First-principles data

[HLE17] Ga2In2S3Te (P3m1): average electron effective mass = 0.25 m_0
[r2SCAN+U] LaCrTeO6 (P-31c): average electron effective mass = 1.40 m_0
[DFT-r2SCAN] CeSrN2 (R-3m) (remark: doubtful): average electron effective mass = 6.96 m_0
[r2SCAN+U+rVV10] FeBrCl (Cmc21): average electron effective mass = 2.10 m_0
[r2SCAN+rVV10] C12H18N4O6 (P21/c): average electron effective mass = 7.90 m_0
[DFT-r2SCAN] ordered Na0.5Li0.5F (R-3m): average electron effective mass = 0.69 m_0
[DFT-r2SCAN] Hg3AsCl3 (Pm): average electron effective mass = 0.13 m_0
[SG4] Mg5S4Se (I4/mmm) (remark: doubtful): average electron effective mass = 0.33 m_0
[DFT-PBEsol] NbLaSe4 (P2/c): average electron effective mass = 1.06 m_0
[r2SCAN+rVV10] SrHI2 (C2/m): average electron effective mass = 0.74 m_0
[DFT-r2SCAN] H-LaBO3 (P21/m): average electron effective mass = 3.00 m_0
[r2SCAN+rVV10] C20H10La2O18 (P-1): average electron effective mass = 11.00 m_0